Simulation summary

PBEsol+DMFT predicts that In1 Pd2 Ta1 (P4/mmm, #123) has a γ of 6.968 mJ/(mol K²).
harmonic phonons (r²SCAN, with PBEsol's Born charges) gives Gd2MgPtO6 (P21/c) (element: O) an ω_upper/ω_lower of the lowest phonon gap (r2SCAN, 1 if none) of 1.02, a vibrational zero-point energy at the r²SCAN level of 63.5 meV atom⁻¹, an entropy of lattice vibrations at 298 K at the r2SCAN level of 204 J/(mol K), a r²SCAN-calculated harmonic lattice heat capacity C_v at 298 K of 194 J/(mol K), an average vibrational frequency of O (r2SCAN) of 434 cm-1 and an oxygen mean force constant ⟨F⟩ calculated with r2SCAN of 200 N/m.
r2SCAN gives Ga3 Ge1 (Pm-3m, #221) an E above hull of 248 meV atom⁻¹, a cohesive energy per atom of 2.85 eV atom⁻¹, a density of states at the Fermi level of 0.37 per eV per atom, a Sommerfeld parameter γ from the bare DOS at E_F of 3.52 mJ/(mol K²) and a mass density of 6.44 g/cc.
PBEsol+DMFT predicts that La1 Mg1 Ni2 (R-3m, #166) has a γ of 7.472 mJ/(mol K²).
r2SCAN gives La3Ga5ZrO14 (P321) a molar heat capacity at constant volume at 50 K of 85 J/(mol K), a molar heat capacity at constant volume at 100 K of 205 J/(mol K), a molar heat capacity at constant volume at 200 K of 361 J/(mol K), a molar heat capacity at constant volume at 298 K of 444 J/(mol K), a molar heat capacity at constant volume at 600 K of 534 J/(mol K) and a molar heat capacity at constant volume at 1000 K of 559 J/(mol K).
r2SCAN predicts that Ag4Ir6O19 (Imm2) has an E above hull of 82 meV atom⁻¹, a cohesive energy per atom of 4.30 eV atom⁻¹, a density of states at the Fermi level of 0.52 per eV per atom, a Sommerfeld parameter γ from the bare DOS at E_F of 35.7 mJ/(mol K²), a mass density of 7.79 g/cc and a formation energy E_f calculated with spin–orbit coupling (SOC) of -0.591 eV atom⁻¹.
r2SCAN gives Ir3 Mn1 Sc2 Si4 (P-4m2, #115) an E above hull of 65 meV atom⁻¹, a cohesive energy per atom of 6.04 eV atom⁻¹, a density of states at the Fermi level of 0.53 per eV per atom, a Sommerfeld parameter γ from the bare DOS at E_F of 12.5 mJ/(mol K²), a mass density of 8.82 g/cc and a formation energy E_f calculated with spin–orbit coupling (SOC) of -0.907 eV atom⁻¹.
r²SCAN+rVV10 predicts that VMo3Se8 (P-6m2) has a 50 K vibrational entropy of 28 J/(mol K), a 100 K vibrational entropy of 102 J/(mol K), a 200 K vibrational entropy of 246 J/(mol K), a 298 K vibrational entropy of 352 J/(mol K), a 600 K vibrational entropy of 551 J/(mol K) and a 1000 K vibrational entropy of 702 J/(mol K).
r²SCAN+rVV10 predicts that Ba2 S3 Zn1 (Pnma, #62) has a 50 K vibrational entropy of 25.8 J/(mol K), a 100 K vibrational entropy of 76.8 J/(mol K), a 200 K vibrational entropy of 157.8 J/(mol K), a 298 K vibrational entropy of 212.4 J/(mol K), a 600 K vibrational entropy of 313.8 J/(mol K) and a 1000 K vibrational entropy of 389.4 J/(mol K).
PET-MAD, harmonic, at constant volume, on a structure that the potential relaxed and DFT didn't gives Hf1 In2 O5 (P21/c, #14) a harmonic heat capacity at 298 K by a learned potential of 156.8 J/(mol K).
r2SCAN gives LaAg3P2S8 (C2/c) a 50 K vibrational entropy of 78 J/(mol K), a 100 K vibrational entropy of 185 J/(mol K), a 200 K vibrational entropy of 350 J/(mol K), a 298 K vibrational entropy of 466 J/(mol K), a 600 K vibrational entropy of 694 J/(mol K) and a 1000 K vibrational entropy of 869 J/(mol K).
r2SCAN predicts that Ag1 Pd2 Se4 (Fd-3m, #227) has an E above hull of 27 meV atom⁻¹, a cohesive energy per atom of 3.30 eV atom⁻¹, a density of states at the Fermi level of 0.55 per eV per atom, a Sommerfeld parameter γ from the bare DOS at E_F of 9.10 mJ/(mol K²) and a mass density of 6.80 g/cc.
r2SCAN predicts that Eu1 Ge1 H2 Ni1 (P63/mmc, #194) has an E above hull of 9 meV atom⁻¹, a cohesive energy per atom of 3.63 eV atom⁻¹, a density of states at the Fermi level of 0.59 per eV per atom, a Sommerfeld parameter γ from the bare DOS at E_F of 6.90 mJ/(mol K²) and a mass density of 7.47 g/cc.
PBEsol+DMFT gives ordered Hf0.5Ti0.5IrAuGa (P-4m2, #115) a γ of 4.592 mJ/(mol K²).
r²SCAN, harmonic, at constant volume predicts that N2 V3 (R-3c, #167) has a r²SCAN-calculated harmonic lattice heat capacity C_v at 298 K of 91.5 J/(mol K).
r2SCAN predicts that Al1 Rh1 Y4 (F-43m, #216) has an E above hull of 0.0 meV atom⁻¹, a cohesive energy per atom of 4.78 eV atom⁻¹, a density of states at the Fermi level of 0.61 per eV per atom, a Sommerfeld parameter γ from the bare DOS at E_F of 8.64 mJ/(mol K²) and a mass density of 5.22 g/cc.
r2SCAN gives Au6 Ba12 Mg1 (Im-3, #204) an E above hull of 26 meV atom⁻¹, a cohesive energy per atom of 2.97 eV atom⁻¹, a density of states at the Fermi level of 0.91 per eV per atom, a Sommerfeld parameter γ from the bare DOS at E_F of 40.9 mJ/(mol K²), a mass density of 5.76 g/cc and a formation energy E_f calculated with spin–orbit coupling (SOC) of -0.513 eV atom⁻¹.
r2SCAN gives K2SnO2 (P212121) a molar heat capacity at constant volume at 50 K of 37.5 J/(mol K), a molar heat capacity at constant volume at 100 K of 70.5 J/(mol K), a molar heat capacity at constant volume at 200 K of 99.5 J/(mol K), a molar heat capacity at constant volume at 298 K of 110.5 J/(mol K), a molar heat capacity at constant volume at 600 K of 120.5 J/(mol K) and a molar heat capacity at constant volume at 1000 K of 123.0 J/(mol K).
r2SCAN predicts that O7 Ta1 Y3 (P-1, #2) has a molar heat capacity at constant volume at 50 K of 33 J/(mol K), a molar heat capacity at constant volume at 100 K of 92 J/(mol K), a molar heat capacity at constant volume at 200 K of 175 J/(mol K), a molar heat capacity at constant volume at 298 K of 216 J/(mol K), a molar heat capacity at constant volume at 600 K of 256 J/(mol K) and a molar heat capacity at constant volume at 1000 K of 267 J/(mol K).
r2SCAN gives Ba2 In3 Mg5 (P-4m2, #115) an E above hull of 86 meV atom⁻¹, a cohesive energy per atom of 2.24 eV atom⁻¹, a density of states at the Fermi level of 0.52 per eV per atom, a Sommerfeld parameter γ from the bare DOS at E_F of 12.3 mJ/(mol K²) and a mass density of 4.02 g/cc.
first-order quasi-harmonic phonons in HSE06 (with r²SCAN's k-mesh correction) predicts that MgCo2O4 (Fd-3m) has an α_L (directional avg., 300 K, HSE06) of 4.4 ppm/K, a HSE06 average coefficient of linear thermal expansion between 300 and 1000 K of 6.2 ppm/K, a HSE06 Grüneisen parameter γ at 300 K of 0.96, a HSE06-calculated thermal pressure slope α_V·K_T at 300 K of 2.82 MPa/K, a Reuss bulk modulus B_R at 300 K (HSE06) of 214.0 GPa and an isobaric molar heat capacity at 300 K using the HSE06 hybrid functional of 116.9 J/(mol K).
PBEsol+DMFT predicts that Ni5 V1 (F-43m, #216) has a γ of 18.306 mJ/(mol K²).
r2SCAN gives Mg1 O6 Rh1 Te1 (P-31c, #163) an E above hull of 57 meV atom⁻¹, a cohesive energy per atom of 4.39 eV atom⁻¹, a density of states at the Fermi level of 0.34 per eV per atom, a Sommerfeld parameter γ from the bare DOS at E_F of 7.11 mJ/(mol K²), a mass density of 5.80 g/cc and a formation energy E_f calculated with spin–orbit coupling (SOC) of -1.439 eV atom⁻¹.
PBEsol+DMFT predicts that Fe1 La2 Ru1 Si4 (Amm2, #38) has a γ of 13.088 mJ/(mol K²).
r2SCAN predicts that Ag1 Ge4 La2 Pt1 (Amm2, #38) has an E above hull of 37 meV atom⁻¹, a cohesive energy per atom of 4.76 eV atom⁻¹, a density of states at the Fermi level of 0.33 per eV per atom, a Sommerfeld parameter γ from the bare DOS at E_F of 6.24 mJ/(mol K²), a mass density of 8.31 g/cc and a formation energy E_f calculated with spin–orbit coupling (SOC) of -0.767 eV atom⁻¹.
a learned potential, harmonic, at constant volume, on a structure that the potential relaxed and DFT didn't predicts that Na3 Nb1 O6 Sr2 (Fddd, #70) has a harmonic heat capacity at 298 K by a learned potential of 250 J/(mol K).
r2SCAN gives Ni2 Y2 Zn1 (C2/c, #15) an E above hull of 8 meV atom⁻¹, a cohesive energy per atom of 4.22 eV atom⁻¹, a density of states at the Fermi level of 0.61 per eV per atom, a Sommerfeld parameter γ from the bare DOS at E_F of 7.15 mJ/(mol K²) and a mass density of 6.52 g/cc.
PBEsol+DMFT predicts that V2Fe3Pt3 (Pmmm) has a γ of 57.912 mJ/(mol K²).
r2SCAN predicts that Al1 Fe1 Mn1 (I4mm, #107) has an E above hull of 96 meV atom⁻¹, a cohesive energy per atom of 3.97 eV atom⁻¹, a density of states at the Fermi level of 1.09 per eV per atom, a Sommerfeld parameter γ from the bare DOS at E_F of 7.68 mJ/(mol K²) and a mass density of 5.74 g/cc.
r2SCAN gives Ag2 Au2 Pd5 (P-1, #2) an E above hull of 9 meV atom⁻¹, a cohesive energy per atom of 3.76 eV atom⁻¹, a density of states at the Fermi level of 0.68 per eV per atom, a Sommerfeld parameter γ from the bare DOS at E_F of 14.49 mJ/(mol K²), a mass density of 13.2 g/cc and a formation energy E_f calculated with spin–orbit coupling (SOC) of -0.088 eV atom⁻¹.
r2SCAN gives Ga1 Ge6 Sr2 (C2/m, #12) an E above hull of 62 meV atom⁻¹, a cohesive energy per atom of 3.65 eV atom⁻¹, a density of states at the Fermi level of 0.19 per eV per atom, a Sommerfeld parameter γ from the bare DOS at E_F of 4.05 mJ/(mol K²) and a mass density of 5.47 g/cc.
r2SCAN predicts that Sr3GaN3 (P63/m) has a 50 K vibrational entropy of 15.4 J/(mol K), a 100 K vibrational entropy of 56.0 J/(mol K), a 200 K vibrational entropy of 130.2 J/(mol K), a 298 K vibrational entropy of 186.2 J/(mol K), a 600 K vibrational entropy of 298.2 J/(mol K) and a 1000 K vibrational entropy of 385.0 J/(mol K).